Formula & Symmetry & System & Method & Remark & Result \\
\hline
matlockite-structured LaOBr(001) with a Be(0001) overlayer & - & - & r2SCAN+rVV10 & this method failed a lab check: a work of adhesion's change between two substrates & reversible work per unit area to separate the interface into two free surfaces 0.22 J m-2; work of adhesion (limited to the metal's work of cohesion) 0.22 J m-2; equilibrium wetting angle θ_eq 153 ° \\
Cu2TcBr6 & R-3 & - & r2SCAN+rVV10 & - & Weiss temperature -114 K \\
orthorhombic Mg3Ir2In & Cmmm, orthorhombic & - & r²SCAN & - & R(450 nm) 49 %; R(550 nm) 56 %; R(633 nm) 63 %; R(650 nm) 64 % \\
PdSe2 & Pa-3 & - & PET-OMAD-S (machine-learned potential) & doubtful: it includes the strain energy of another functional's geometry & energy difference ΔE with respect to the octahedral 1T phase 22.79 meV atom⁻¹ \\
chalcopyrite InAlAs2 & - & hole carriers & r2SCAN + SOC & - & maximum power factor divided by relaxation time at room temperature with a Seebeck coefficient magnitude of at least 100 μV/K 7.4 ×10¹⁰ W/(m K² s); maximum power factor divided by relaxation time at 600 K with a Seebeck coefficient magnitude of at least 100 μV/K 33 ×10¹⁰ W/(m K² s) \\
monoclinic C8H12MnN10O2 & Cc, monoclinic & - & r2SCAN+rVV10 & - & shear modulus of elasticity 8.4 GPa; Young's modulus of elasticity 22.0 GPa; ν 0.31; D_calc 1.74 g/cm3; bulk modulus 13.6 GPa; universal elastic anisotropy index 3.5 \\
tetragonal TaPd12Al3 & P4/mmm, tetragonal & - & r²SCAN & metallic, and in good metals electrons carry most of the heat & bulk-to-shear modulus ratio 2.70; longitudinal sound velocity 5.09 km s⁻¹; transverse speed of sound 2.53 km s⁻¹; average sound speed v_avg 2.84 km s⁻¹; Debye characteristic temperature 346 K; minimum phonon thermal conductivity 0.94 W m-1 K-1 \\
TlAg7Au8F32 & I422 & - & PBE0 & - & computed band gap 4.29 eV \\
hexagonal Ti5Ge3 & P63/mcm, hexagonal & - & r2SCAN with the coupling to phonons & - & linear specific heat coefficient at the r2SCAN level 11.63 mJ/(mol K²) \\
Ni(NO3)2·2H2O & P21/c & - & r2SCAN+U+rVV10 & - & site-averaged Ni spin moment (incl. induced contributions) 2 μB \\
Cu3Ag7 & Cm & - & r²SCAN & - & plasma energy 8.01 eV; rms electron group velocity at E_F 12.0 ×10⁵ m/s; λ × ρ_0 9.57 ×10⁻¹⁶ Ω m²; lowest Drude plasma frequency 7.90 eV; maximum Drude plasma frequency 8.07 eV; ρλ along the most favorable axis 9.03 ×10⁻¹⁶ Ω m² \\
monoclinic SnIrTe4 & C2/m, monoclinic & - & r2SCAN+rVV10 & - & free-carrier plasma energy without interband screening 3.10 eV; lowest principal unscreened plasma frequency 2.54 eV; ħω of the lowest plasmon 17.80 eV; fraction of incident sunlight absorbed by an opaque specimen 48 %; visible light transmittance of a 10 nm film 21 %; hyperbolic window width 0.00 eV \\
orthorhombic ScPt2Sn & Cmcm, orthorhombic & - & r²SCAN & - & K_0 141 GPa \\
hexagonal Sr2(NO3)(OH)3 & P-62m, hexagonal & native O interstitial, in equilibrium with the phases into which the crystal would decompose & r2SCAN with HSE06 band edges & - & defect formation energy with E_F halfway between the VBM and CBM 1.83 eV \\
H3B3O6 & Pnma & - & r2SCAN+rVV10 shifted to the HSE06 gap & - & E_onset (direct absorption, α = 1/μm) 8.70 eV; computed blueshift of the absorption onset from the bandgap 0.46 eV; E_onset (direct absorption, α = 10/μm) 9.95 eV; direct optical absorption coefficient α at λ = 589 nm 0.00 per μm; ideal PCE at 0.5 μm absorber thickness (direct transitions only) 0.0 % \\
elpasolite Cs2NaTbF6 & - & - & r²SCAN & 4f levels left out & formation energy relative to the convex hull 0.0 meV atom⁻¹; D_calc 5.04 g/cm3 \\